1. CsBiSiO4 (P21/m): DFT (r2SCAN) distance to the convex hull 22 meV atom⁻¹, crystal binding energy relative to isolated atoms 4.92 eV per atom, ρ 5.41 g/cc, E_form (SOC) -2.137 eV per atom
2. CaMg3Se4 (Pm-3m): DFT (r2SCAN) calculated electronic band gap 2.1 eV
3. A-site-ordered perovskite LaCu3Mn4O12: r2SCAN+U Mn–O nearest-neighbor distance 1.94 Å, Cu–O nearest-neighbor distance 1.96 Å, La–O nearest-neighbor distance 2.58 Å
4. La10Sn3Te3 (P-62m): DFT (r2SCAN) number of electrons per f.u. not assigned to any atom 0.04
5. K3Ag3P2 (R-3m): full matrix elements in PBEsol, on HSE06's bands μp (full-matrix-element calculation) 28 cm²/Vs
6. AgF2, (010) film, ~11 Å thick, outermost F replaced by I: optB88-vdW vacuum work function 5.2 eV
7. Ti2NbNi2Zn2 (R-3m): DFT (r2SCAN) CIE 1976 lightness 77, a* 0.00, yellowness (b*) -1, metric chroma C*ab 1
8. Cs2CrO4 (Pnma), neutral oxygen vacancy (V_O): r2SCAN+U change in total supercell magnetisation on introducing a vacancy 0.00 μ_B